Simulation summary

* Sr2NdTaO6 in P21/c: r2SCAN meta-GGA constant-volume heat capacity (Cv, 50 K) 47 J/(mol K), constant-volume heat capacity (Cv, 100 K) 107 J/(mol K), constant-volume heat capacity (Cv, 200 K) 175 J/(mol K), constant-volume heat capacity (Cv, 298 K) 206 J/(mol K), constant-volume heat capacity (Cv, 600 K) 236 J/(mol K), constant-volume heat capacity (Cv, 1000 K) 244 J/(mol K)
* intermetallic SrAu2Al5 in Immm, no. 71: r2SCAN meta-GGA energy above the ground-state hull 14 meV/atom, cohesive energy 3.83 eV/atom, D(EF) 0.26 per eV per atom, bare Sommerfeld coefficient 4.88 mJ/(mol K²), volumetric mass density 6.55 g/cm3, formation energy with SOC -0.530 eV/atom
* TiS in P63/mmc, (11-20) surface, 4.8 Å film: PBEsol+DMFT coefficient of the T-linear term in the electronic heat capacity 7.482 mJ/(mol K²)
* intermetallic MgPd8Cu2 in C2/m, no. 12: r2SCAN meta-GGA energy above the ground-state hull 18 meV/atom, cohesive energy 4.06 eV/atom, D(EF) 0.96 per eV per atom, bare Sommerfeld coefficient 25.0 mJ/(mol K²), volumetric mass density 10.49 g/cm3
* VW4O12 (vanadium tungsten oxide) in Fmmm, no. 69: r2SCAN+U energy above the ground-state hull 98 meV/atom, D(EF) 0.07 per eV per atom, bare Sommerfeld coefficient 2.7 mJ/(mol K²), volumetric mass density 7.83 g/cm3, N(EF) including spin-orbit coupling 0.07 per eV per atom
* Mg2NiP2 (magnesium nickel phosphide) in Immm, no. 71: PET-MAD, harmonic, on a structure that the potential relaxed and DFT didn't edge ratio ν_high/ν_low of the lowest-lying vibrational band gap predicted by an ML potential (1 for a gapless spectrum) 1.03, zero-point vibrational energy (ZPVE) from a machine-learning interatomic potential 44.8 meV/atom, vibrational contribution to the entropy at T = 298 K (ML potential) 122.0 J/(mol K)
* ordered W1.5Mo1.5B2 in Amm2, no. 38: r2SCAN meta-GGA energy above the ground-state hull 51 meV/atom, cohesive energy 6.90 eV/atom, D(EF) 0.45 per eV per atom, bare Sommerfeld coefficient 5.25 mJ/(mol K²), volumetric mass density 12.82 g/cm3, formation energy with SOC -0.335 eV/atom
* intermetallic TiCu3Au4 in Pmma, no. 51: r2SCAN meta-GGA energy above the ground-state hull 55 meV/atom, cohesive energy 3.92 eV/atom, D(EF) 0.49 per eV per atom, bare Sommerfeld coefficient 9.28 mJ/(mol K²), volumetric mass density 14.14 g/cm3, formation energy with SOC -0.183 eV/atom
* intermetallic Ti3Au2In in P4/mmm, no. 123: r2SCAN meta-GGA energy above the ground-state hull 42 meV/atom, cohesive energy 4.27 eV/atom, D(EF) 0.68 per eV per atom, bare Sommerfeld coefficient 9.60 mJ/(mol K²), volumetric mass density 10.21 g/cm3, formation energy with SOC -0.411 eV/atom
* mercurous nitrite in P21/c, no. 14: r2SCAN+rVV10 S_vib(50 K) 0.81 k_B per atom, S_vib(100 K) 1.71 k_B per atom, S_vib(200 K) 2.97 k_B per atom, S_vib(298 K) 3.81 k_B per atom, S_vib(600 K) 5.51 k_B per atom, S_vib(1000 K) 6.92 k_B per atom
* (10-11) intermetallic Co3Cu2 surface in R-3m, no. 166, 4.3 Å slab: PBEsol+DMFT coefficient of the T-linear term in the electronic heat capacity 152.50 mJ/(mol K²)
* Sc3BO6 in Pnma: r2SCAN, harmonic band-edge frequency ratio f_upper/f_lower of the first phononic bandgap calculated with r2SCAN (1 if no gap exists) 1.06, DFT-r2SCAN zero point energy 83.5 meV/atom, r2SCAN phonon entropy Sph(298 K) 142 J/(mol K)
* Tm5Ru2 in C2/c: r2SCAN meta-GGA energy above the ground-state hull 0.0 meV/atom, D(EF) 0.68 per eV per atom, bare Sommerfeld coefficient 11.27 mJ/(mol K²), volumetric mass density 10.24 g/cm3
* Ta3V2N5 (tantalum vanadium nitride) in P-6m2, no. 187: PBEsol+DMFT coefficient of the T-linear term in the electronic heat capacity 1.86 mJ/(mol K²)
* intermetallic Au7In2Ga2 in C2/m, no. 12: r2SCAN meta-GGA energy above the ground-state hull 15 meV/atom, cohesive energy 3.30 eV/atom, D(EF) 0.25 per eV per atom, bare Sommerfeld coefficient 6.5 mJ/(mol K²), volumetric mass density 13.22 g/cm3, formation energy with SOC -0.179 eV/atom
* intermetallic Rh2Ir in Immm, no. 71: r2SCAN meta-GGA energy above the ground-state hull 0.0 meV/atom, cohesive energy 6.03 eV/atom, D(EF) 1.04 per eV per atom, bare Sommerfeld coefficient 7.38 mJ/(mol K²), volumetric mass density 15.9 g/cm3, formation energy with SOC -0.038 eV/atom
* intermetallic Nb2Co3Zn in P63/mmc, no. 194: r2SCAN meta-GGA energy above the ground-state hull 68 meV/atom, cohesive energy 4.85 eV/atom, D(EF) 0.90 per eV per atom, bare Sommerfeld coefficient 12.66 mJ/(mol K²), volumetric mass density 8.73 g/cm3
* Th(NO3)2(OH)2·2H2O in C2/c, no. 15: r2SCAN+rVV10 S_vib(50 K) 27 J/(mol K), S_vib(100 K) 87 J/(mol K), S_vib(200 K) 201 J/(mol K), S_vib(298 K) 296 J/(mol K), S_vib(600 K) 513 J/(mol K), S_vib(1000 K) 707 J/(mol K)
* intermetallic Ca3La3Au4 in Amm2, no. 38: r2SCAN meta-GGA energy above the ground-state hull 12 meV/atom, cohesive energy 3.91 eV/atom, D(EF) 0.90 per eV per atom, bare Sommerfeld coefficient 21.3 mJ/(mol K²), volumetric mass density 7.69 g/cm3, formation energy with SOC -0.757 eV/atom
* intermetallic Co3Ga2Al2 in R-3m, no. 166: PBEsol+DMFT coefficient of the T-linear term in the electronic heat capacity 19.957 mJ/(mol K²)
* SrNi2Sb2 in P4/nmm, (100) surface, 4.5 Å film: PBEsol+DMFT coefficient of the T-linear term in the electronic heat capacity 15.565 mJ/(mol K²)
* ZrTi2AgN (zirconium titanium silver nitride) in P4/mmm, no. 123: PBEsol+DMFT coefficient of the T-linear term in the electronic heat capacity 15.435 mJ/(mol K²)
* intermetallic Mo3Au5 in Cmmm, no. 65, with the lattice vectors of Cr3Au5: PBEsol+DMFT coefficient of the T-linear term in the electronic heat capacity 36.376 mJ/(mol K²)
* PbMn2SnO8 (lead manganese tin oxide) in Cmmm, no. 65: r2SCAN+U constant-volume heat capacity (Cv, 50 K) 28 J/(mol K), constant-volume heat capacity (Cv, 100 K) 82 J/(mol K), constant-volume heat capacity (Cv, 200 K) 172 J/(mol K), constant-volume heat capacity (Cv, 298 K) 222 J/(mol K), constant-volume heat capacity (Cv, 600 K) 275 J/(mol K), constant-volume heat capacity (Cv, 1000 K) 290 J/(mol K)
* intermetallic Hf2Ag3In2 in C2/m, no. 12: r2SCAN meta-GGA energy above the ground-state hull 71 meV/atom, cohesive energy 3.81 eV/atom, D(EF) 0.54 per eV per atom, bare Sommerfeld coefficient 8.96 mJ/(mol K²), volumetric mass density 10.95 g/cm3, formation energy with SOC -0.076 eV/atom
* Bi2Ge3Se6 in R3m, no. 160: r2SCAN+rVV10 constant-volume heat capacity (Cv, 50 K) 132 J/(mol K), constant-volume heat capacity (Cv, 100 K) 218 J/(mol K), constant-volume heat capacity (Cv, 200 K) 257 J/(mol K), constant-volume heat capacity (Cv, 298 K) 266 J/(mol K), constant-volume heat capacity (Cv, 600 K) 273 J/(mol K), constant-volume heat capacity (Cv, 1000 K) 274 J/(mol K)
* SrLa2Se3 (strontium lanthanum selenide) in P-3m1, no. 164: r2SCAN+rVV10 energy above the ground-state hull 18 meV/atom, cohesive energy 5.38 eV/atom, D(EF) 0.39 per eV per atom, bare Sommerfeld coefficient 5.46 mJ/(mol K²), volumetric mass density 5.79 g/cm3
* Hf3TiC2As2 in P3m1: r2SCAN meta-GGA energy above the ground-state hull 39 meV/atom, cohesive energy 6.65 eV/atom, D(EF) 0.53 per eV per atom, bare Sommerfeld coefficient 10.00 mJ/(mol K²), volumetric mass density 10.32 g/cm3, formation energy with SOC -1.061 eV/atom
* Ir4Au2B3 (iridium gold boride) in Amm2, no. 38: r2SCAN meta-GGA energy above the ground-state hull 46 meV/atom, cohesive energy 6.15 eV/atom, D(EF) 0.31 per eV per atom, bare Sommerfeld coefficient 6.48 mJ/(mol K²), volumetric mass density 17.52 g/cm3, formation energy with SOC -0.140 eV/atom
* TaZrN (tantalum zirconium nitride) in P4/nmm, no. 129: DFT (PBEsol) lowest zone-center optical phonon frequency (negative if imaginary) 96.21 cm^-1, linear CTE α_avg (300 K) 8.193 10⁻⁶/K, Grüneisen parameter at room temperature 2.019, molar heat capacity at constant pressure and 300 K 65.73 J/(mol K), absolute entropy at 298.15 K 87.96 J/(mol K)
* intermetallic Y4Ru2Pt in R-3m, no. 166: r2SCAN meta-GGA energy above the ground-state hull 67 meV/atom, cohesive energy 5.52 eV/atom, D(EF) 0.46 per eV per atom, bare Sommerfeld coefficient 7.49 mJ/(mol K²), volumetric mass density 7.95 g/cm3, formation energy with SOC -0.550 eV/atom
* intermetallic RhPtCuAl in Pmmm, no. 47: PBEsol+DMFT coefficient of the T-linear term in the electronic heat capacity 4.004 mJ/(mol K²)